[r²SCAN+U] RaNi₂(AsO₄)₂ (R3̄, rhombohedral): energy separation to the next valence band of the same spin = 0.03 eV
[r²SCAN+U] SrNiCoF₆ (P3̄1c, trigonal): energy separation to the next valence band of the same spin = 0.00 eV, energy separation between the spin-up and spin-down valence-band maxima = 0.73 eV
[r²SCAN+U] BeVF₄ (Cmcm, orthorhombic): energy separation to the next valence band of the same spin = 0.00 eV
[r²SCAN+U] CaMg14TiO16 (P4/mmm): energy separation to the next valence band of the same spin = 0.02 eV
[r2SCAN] K₂CrMoN₄ (P1, triclinic): energy separation to the next valence band of the same spin = 0.21 eV
[r²SCAN+U] K₄CeAc₃O₈ (R3̄m, rhombohedral): energy separation to the next valence band of the same spin = 2.50 eV, energy separation between the spin-up and spin-down valence-band maxima = 2.50 eV
[r²SCAN+U+rVV10] Rb₃Mg₂MnCl₉ (P3̄m1, trigonal): energy separation to the next valence band of the same spin = 0.06 eV
[r²SCAN+U] Tl₂CrF₅ (P4/mmm, tetragonal): energy separation to the next valence band of the same spin = 0.34 eV
[r2SCAN] Yb2MgRuO6 (R-3): energy separation to the next valence band of the same spin = 0.48 eV
[r2SCAN] Cu2As2O7 (C2/m): energy separation to the next valence band of the same spin = 0.16 eV
[r²SCAN+U] Cs2Cr(SO4)2·6H2O (P21/c): energy separation to the next valence band of the same spin = 0.00 eV
[r²SCAN+U+rVV10] Rb₂VI₄Cl₂ (C2/m, monoclinic): energy separation to the next valence band of the same spin = 0.24 eV
[r2SCAN] Cu₂PuO₂(PO₄)₂ (C2/m, monoclinic): energy separation to the next valence band of the same spin = 0.01 eV
[r²SCAN+U] LiFeSe₄O₁₀ (Pnc2, orthorhombic): energy separation to the next valence band of the same spin = 0.06 eV
[r²SCAN+U+rVV10] HgFe2Cl8 (C2/m): energy separation to the next valence band of the same spin = 0.02 eV
[r2SCAN] RuOF₂ (P2₁, monoclinic): energy separation to the next valence band of the same spin = 0.01 eV
[r²SCAN+rVV10] K₂Cu(C₂O₄)₂·4H₂O (P2₁/c, monoclinic): energy separation to the next valence band of the same spin = 0.00 eV, energy separation between the spin-up and spin-down valence-band maxima = 0.52 eV
[r2SCAN] Ra₂CuPoO₆ (I4/mmm, tetragonal): energy separation to the next valence band of the same spin = 0.16 eV
[r²SCAN+rVV10] La₇RuCl₁₂ (R3̄, rhombohedral): energy separation to the next valence band of the same spin = 0.19 eV
[r²SCAN+rVV10] Rb₄Sc₃PuTe₈ (R3̄m, rhombohedral): energy separation to the next valence band of the same spin = 0.11 eV
[r2SCAN] LiCuPaS3 (P21/m): energy separation to the next valence band of the same spin = 0.09 eV
[r²SCAN+U] TlFeF₆ (P3̄1c, trigonal): energy separation to the next valence band of the same spin = 0.01 eV
[r²SCAN+rVV10] NpHBr₆ (C2/m, monoclinic): energy separation to the next valence band of the same spin = 0.02 eV
[r2SCAN] Ba2LuOsO6 (Fm-3m): energy separation to the next valence band of the same spin = 0.30 eV
[r2SCAN] K₄NaCu₃F₁₂ (Im3̄m, cubic): energy separation to the next valence band of the same spin = 0.00 eV
[r²SCAN+rVV10] FrPu₂Cl₆ (C2/m, monoclinic): energy separation to the next valence band of the same spin = 0.37 eV
[r²SCAN+rVV10] RbLuMnSe₃ (Cmcm, orthorhombic): energy separation to the next valence band of the same spin = 0.00 eV
[r2SCAN] TlCoNpS₃ (Cmcm, orthorhombic): energy separation to the next valence band of the same spin = 0.10 eV
[r²SCAN+U] BaLa2Fe2O7 (I4/mmm): energy separation to the next valence band of the same spin = 0.00 eV
[r2SCAN] triplite LiCu(SO₄)F: energy separation to the next valence band of the same spin = 0.01 eV
[r²SCAN+U] CoTe₂O₅ (Pbcn, orthorhombic): energy separation to the next valence band of the same spin = 0.38 eV
[r²SCAN+U] BaLa₂CoO₅ (Immm, orthorhombic): energy separation to the next valence band of the same spin = 0.20 eV